First-principles data

| Compound | Space group | System | Functional | Remark | Result |
|---|---|---|---|---|---|
| Y2Rh5Zn2In | P4/mbm | - | DFT-r2SCAN | - | unscreened plasma energy of free electrons 4.20 eV; least unscreened plasma energy over polarisations 3.15 eV; lowest plasmon 11.70 eV; plasmonic quality −ε1/ε2 at 633 nm 0.33; sunlight absorbed by an opaque piece 41 %; daylight through a 10 nm film 31 % |
| NaPrO2 | I41/amd | - | DFT-r2SCAN | - | mean phonon frequency (Na) 181 cm-1; mean phonon frequency (Pr) 146 cm-1; mean phonon frequency (O) 339 cm-1 |
| FeNi4Ge3 | P4/mmm | - | PET-OMat-S (machine-learned potential) | without LO-TO splitting | top optical phonon 240 cm⁻¹ |
| AlRuO4 | P21/c | - | DFT-r2SCAN | - | elastic constant (C11) 365 GPa; elastic constant (C12) 193 GPa; elastic constant (C13) 135 GPa; elastic constant (C22) 301 GPa; elastic constant (C23) 183 GPa; elastic constant (C33) 442 GPa |
| Zr5VC6 | P-3m1 | on the lattice of Ta5VC6 | DFT-PBEsol | - | theoretical band gap 0.00 eV |
| MnIn2OsO8 | Cmmm | - | r2SCAN+U | - | field gradient Vzz (In) 6.83 ×10²¹ V/m²; field gradient's asymmetry (In) 0.65 |
| Zr7O11N2 | P1 | - | DFT-r2SCAN | signs depend on the cell's orientation | piezoelectric stress coefficient (e31) 0.21 C/m²; piezoelectric stress coefficient (e32) 0.88 C/m²; piezoelectric stress coefficient (e33) 0.91 C/m²; piezoelectric stress coefficient (e34) -0.06 C/m²; piezoelectric stress coefficient (e35) -0.89 C/m²; piezoelectric stress coefficient (e36) 0.00 C/m² |
| LiHgNpO5 | C2/c | - | DFT-r2SCAN | - | energy of formation -2.03 eV per atom |
| CsErVBr6 | P312 | - | DFT-HSE06 | 4f moments left out | sizes of the largest moments within atomic spheres (V) 2.60 μB |
| Ag2SnTe2Se | Cmc21 | - | r2SCAN+rVV10 | - | shear modulus 11.6 GPa; Young's modulus 32.0 GPa; Poisson ratio 0.38; density 5.97 g/cm³; hydrostatic bulk modulus 45.2 GPa; universal anisotropy index 0.34 |
| EuPaI6 | C2/c | - | r2SCAN+rVV10 | - | energy above hull 0.0 meV/atom; cohesive energy 3.66 eV/atom; density 5.22 g/cm³; formation energy with spin-orbit coupling -1.398 eV/atom |
| PbSn3Te4 | Pm-3m | holes | HSE06 + SOC | - | highest power factor over relaxation time (300 K) 45 ×10¹⁰ W/(m K² s); highest power factor over relaxation time (600 K) 97 ×10¹⁰ W/(m K² s); highest power factor over relaxation time (900 K) 140 ×10¹⁰ W/(m K² s) |
| Zr4InSi | P4/mcc | - | DFT-r2SCAN | - | mean Bader basin volume (Zr) 19.5 Å³; mean Bader basin volume (In) 26.1 Å³; mean Bader basin volume (Si) 22.8 Å³ |
| Y4C7 | P21/c | (001)-oriented surface, outermost layer Y, subsurface Y | DFT-r2SCAN | - | outer atoms move out from slab middle (Y) -0.21 Å |
| pyrochlore Lu2Sn2O7 | - | nitrogen-on-oxygen substitution (NO), frac. coords [0.41, 0.12, 0.12], Wyckoff symbol 48f | DFT-HSE06 | further charges may be stable | transition level above valence band (+2/0) 1.33 eV; transition level below conduction band (+2/0) 3.08 eV; transition level above valence band (0/-1) 1.90 eV; transition level below conduction band (0/-1) 2.52 eV |
| I4/mmm Pt2Si(101) on Cmcm Ta3N5(023) | - | - | r2SCAN+rVV10 | - | shortest distance across 1.80 Å; interface dipole 0.44 eV |